Computed values

1. PbInN in P4/nmm: DFT (r2SCAN) (remark: without LO-TO splitting) maximum zone-center phonon frequency (no LO-TO splitting) 541 cm^-1
2. Sr2LaCu3O6 (strontium lanthanum copper oxide) in P4/mmm, tetragonal: hybrid DFT (HSE06) calculated smallest valence-to-conduction band separation at the same k-point 2.91 eV
3. Sr2RuFeO6 in C2/m, +1% uniaxial strain along [100]: hybrid DFT (HSE06) magnetic moment 0.80 μB per atom
4. La3CuSiS7 in P63: DFT (r2SCAN) (remark: signs depend on the cell's orientation) r33^el -0.03 pm/V, r51^el 0.18 pm/V, r13^el 0.17 pm/V, r41^el 0.00 pm/V
5. zircon-type ZrSiO4, Y_Zr-N_O associate: hybrid DFT (HSE06) metastable E(3+/2+) - E_VBM 1.57 eV, metastable E_CBM - E(3+/2+) 4.89 eV
6. AlGaTe2 in P4/mmm, 1 + 1 superlattice: hybrid DFT (HSE06) electronic density of states near the Fermi level (within about 0.4 eV) 0.356 states/eV per atom
7. As2 Ca2 Mg2 O1 in I4/mmm, tetragonal: hybrid DFT (HSE06) calculated smallest valence-to-conduction band separation at the same k-point 1.78 eV, calculated band gap including spin-orbit coupling 1.66 eV
8. beta-CrAsO4: r2SCAN+U highest phonon frequency ω_max 936 cm^-1, highest zone-centre LO frequency 936 cm^-1, average phonon frequency 438 cm^-1, Debye temperature from the first moment of the phonon density of states 840 K, widest phononic band gap 80 cm^-1, E_ZPE 81.4 meV per atom
9. Ba2Ag3ZnAl4 intermetallic in P-4m2, tetragonal: DFT (r2SCAN) 450 nm reflectance 48 %, 550 nm reflectance 66 %, 633 nm reflectance 66 %, 650 nm reflectance 66 %
10. TaNb3Co4Ge4 in P-43m: DFT-PBEsol average volume per atom 15.0 Å³ per atom
11. P63/m Nb3Te4(10-10) on Fm-3m CdF2(110): r2SCAN+rVV10 with HSE06 band edges (remark: this method failed a lab check: a barrier's change between two metals on one substrate) electron injection barrier 0.188 eV, hole injection barrier 5.04 eV
12. Ni6Zn5Ge (nickel zinc germanide) in Immm, orthorhombic: DFT (r2SCAN) average volume per atom 11.7 Å³ per atom
13. Ba2TiSe4 (barium titanium selenide) in P2_1/m, monoclinic, 300 K: r2SCAN+rVV10 κ_lat 0.83 W/(m·K), lattice thermal conductivity without isotope scattering 0.84 W/(m·K), polycrystalline lattice thermal conductivity (100 nm grain size) 0.69 W/(m·K), lattice thermal diffusivity 0.65 mm²/s, ρc_v 1.27 MJ/(m³ K), anharmonic phonon line width in % of frequency (heat-capacity-weighted average) 3.0
14. Rb3Y2TiTe6 in C2/m: r2SCAN+rVV10 distance to the convex hull 31 meV per atom, energy of cohesion 4.02 eV per atom, D_calc 4.91 g/cm^3
15. Pd4Au3 intermetallic in Immm, orthorhombic: G0W0@r2SCAN τ_e at 2 eV (G₀W₀) 9.2 fs, electron IMFP at 2 eV (G0W0) 10.8 nm, electron IMFP at 5 eV (G0W0) 3.2 nm, G0W0 quasiparticle lifetime of holes 2 eV below the Fermi level 1.6 fs, hole λ_inel (2 eV, G₀W₀) 0.4 nm
16. Zr2FeZn3 intermetallic in R-3m, rhombohedral: OFR2 electronic density of states near the Fermi level (within about 0.4 eV) 0.780 states/eV per atom, highest spin moment of any atom 2.150 μB